DFT results

We ran LDA on K3LiO2 (space group Pn-3m) (remark: doubtful: the cell and its end members may not have kept one structure) and found that its ΔH$_{mix}$ relative to Li$_{2}$O (Fm-3m) and K$_{2}$O (Fm-3m) is 230.7 meV per atom.